| Formula | Space group | Method | Direction-averaged ρλ [10⁻¹⁶ Ω m²] | Basal-plane ρλ [10⁻¹⁶ Ω m²] | (ρλ)_c [10⁻¹⁶ Ω m²] | ν (Hill average) | Polycrystalline longitudinal sound velocity [km s⁻¹] | Speed of sound (shear waves, polycrystal) [km s⁻¹] |
|---|---|---|---|---|---|---|---|---|
| HfTiC | R3m | DFT-PBEsol | 13.38 | 11.75 | 18.54 | 0.259 | 5.240 | 2.988 |
| AlNbC | R3m | DFT-PBEsol | 19.44 | 17.39 | 25.41 | 0.213 | 7.973 | 4.815 |
| MoTaC2 | P-3m1 | DFT-PBEsol | 8.999 | 8.817 | 9.385 | 0.248 | 7.259 | 4.202 |
| WSiC2 | P3m1 | DFT-PBEsol | 17.24 | 16.95 | 17.84 | 0.295 | 6.713 | 3.618 |
| Pt2CuAl | P3m1 | DFT-r2SCAN | 12.68 | 9.634 | 34.42 | 0.335 | 4.572 | 2.275 |
| Mo2CAl | P-6m2 | DFT-r2SCAN | 11.45 | 8.746 | 30.06 | 0.266 | 7.274 | 4.109 |